Li3PSe4 [Pmn2_1], (010) plane strained biaxially by -2.4%
functional: GGA-PBEsol
calculated energy band gap: 1.80 eV

Tl2AgCuBr5 [Cmc2_1]
functional: r2SCAN+U+rVV10
size of the spin moment per copper atom with spin-orbit interaction included: 0.17 μB
total spin magnetic moment with spin-orbit coupling: 0.37 μB per formula unit